DFT results

Mn2FeNi in No. 119 | r2SCAN | L* (CIELAB colour): 79 | CIE a*: 0.00 | CIELAB b*: -4 | C* (CIELAB color): 4
ordered GaAs0.5Sb0.5 in No. 8 | r2SCAN | unit-cell parameter a: 13.82 Å | b lattice parameter: 4.175 Å | length of lattice vector c: 7.233 Å | density: 5.435 g cm⁻³ | average distance from each atom to its closest neighbor: 2.507 Å | conventional unit-cell parameter β: 100.0 °
MnTe in No. 36, +2.4% uniaxial strain along [100], other dimensions held | PBEsol | average distance from each atom to its closest neighbor: 2.673 Å | d_min(Te–first shell): 2.673 Å | largest Te–ligand distance in the first coordination shell: 2.688 Å
CuInCr4S8 in F-43m | r2SCAN | average on-site force constant of Cu: 62 N/m | average on-site force constant of In: 174 N/m | average on-site force constant of Cr: 188 N/m | average on-site force constant of S: 160 N/m
CsHg2S2Cl in No. 59 | r2SCAN+rVV10 | hull distance: 108 meV/atom | energy of cohesion: 2.45 eV/atom | density: 5.69 g cm⁻³ | formation energy E_f calculated with spin–orbit coupling (SOC): -0.840 eV/atom
Y2PtAl6 in No. 164 | r2SCAN | Re εr at 633 nm wavelength: -1.5 | imaginary part of the dielectric constant at a wavelength of 633 nm: 24
TaMo3Se6Te2 in Cm, neutral Te-on-Mo antisite (site 1 of 3), 24-atom cell | r2SCAN+rVV10 (remark: doubtful: the average over energy may be far from the value at the Fermi level itself, and can even change the other way) | density of states N(E) averaged over approximately EF ± 0.4 eV: 0.223 states/eV per atom
C(111) (Fd-3m)/MnO2(101) (P42/mnm) heterojunction | r2SCAN+rVV10 with HSE06 band edges | valence band offset (C relative to MnO2): 0.714 eV | conduction band offset (C relative to MnO2): 4.24 eV
USeS in No. 62 | r2SCAN | calculated bandgap energy: 0.00 eV
NiCoCrO4 in No. 91 | r2SCAN+U | root-mean-square displacement of oxygen along the c axis at 298 K: 0.070 Å | square root of the mean-square displacement (MSD) of O along an axis normal to c at 298 K: 0.071 Å
ScZr5Ni6 in No. 71 | r2SCAN | calculated bandgap energy: 0.00 eV
ErPaN2Se in I4mm | r2SCAN | electron effective mass mn* (density of states): 1.5 m₀ | 300 K effective density of conduction-band states NC: 4.6e+19 cm⁻³ | energy difference between the first and second conduction bands: 0.19 eV | hole mass: 0.69 m₀ | density-of-states mass md* for holes: 1.7 m₀ | effective density of states in the valence band at room temperature: 5.7e+19 cm⁻³
Sr2MnSn2O8 in No. 12, at 600 K | r2SCAN+U | cubic force at classical thermal amplitudes (% of harmonic): 21 | percent 4-phonon contribution to τ⁻¹ of heat-carrying phonons: 7 | coherence contribution to lattice thermal conductivity in percent: 8
Ti3Cu2Pb3 in P-62m | r2SCAN+rVV10 | mean atomic volume: 18.6 Å^3/atom
CdZnSi2P4 in No. 82 | HSE06 | calculated bandgap energy: 2.11 eV
La3Pd4Al4 in No. 71 | r2SCAN | enthalpy of formation: -0.88 eV/atom